First-principles data

AlYMg2 [Fm-3m]
functional: DFT-HSE06
unit cell volume (16 atoms): 351.0 Å³
volume per atom: 21.94 Å³

orthorhombic Zn2CdSe2Te [No. 36]
functional: Stillinger-Weber (force field)
unit cell volume: 628.6 Å³
number of formula units Z: 4
volume per atom: 26.19 Å³

trigonal AlInYN3 [No. 156]
functional: PET-MAD-S 1.6+D3(BJ) (machine-learned potential)
unit cell volume (Z = 1): 69.78 Å³

trigonal NbTaSrBa3O9 [No. 156]
functional: MACE-MPA-0 (machine-learned potential)
unit cell volume (15 atoms): 243.7 Å³
volume per atom: 16.25 Å³

orthorhombic Rh6Mg5Sb [No. 71]
functional: DFT-r2SCAN
unit cell volume (24 atoms): 359.3 Å³
volume per atom: 14.97 Å³

tetragonal ZnTl2SiSe4 [No. 82]
functional: r²SCAN+rVV10
unit cell volume: 430.9 Å³
number of formula units Z: 2
volume per atom: 26.93 Å³

tetragonal AgLi3K4Se4 [No. 121]
functional: vdW-DF
unit cell volume (Z = 2): 636.4 Å³
volume per atom: 26.52 Å³

Cr3Si-type PtMo3
functional: MACE-MPA-0 (machine-learned potential)
unit cell volume: 125.9 Å³
number of formula units Z: 2

rhombohedral ZnHg3SSe3 [No. 160]
functional: PET-OMat-S (machine-learned potential)
unit cell volume (hexagonal axes): 669.5 Å³
number of atoms in the cell: 24

hexagonal Al3ZnMg3Ge2 [No. 189]
functional: DFT-r2SCAN
unit cell volume: 160.7 Å³
number of formula units Z: 1

tetragonal Al3Nb [No. 123]
functional: DFT-r2SCAN
unit cell volume (4 atoms): 65.80 Å³

monoclinic Cu2ZnCa3O6 [No. 10]
functional: DFT-r2SCAN
unit cell volume: 141.6 Å³
number of atoms in the cell: 12

BaCu2S2 [C2/m]
functional: DFT-r2SCAN
unit cell volume: 847.2 Å³
number of atoms in the cell: 40

rhombohedral Al4Te2SeS [No. 160]
functional: r²SCAN+rVV10
unit cell volume (hexagonal axes): 651.0 Å³
number of formula units Z: 3

cubic CaH2 [No. 225]
functional: DFT (LDA)
unit cell volume (12 atoms): 148.6 Å³
volume per atom: 12.38 Å³

tetragonal RbCl2F [No. 123]
functional: DFT-PBEsol
unit cell volume: 106.3 Å³
number of formula units Z: 1
volume per atom: 26.59 Å³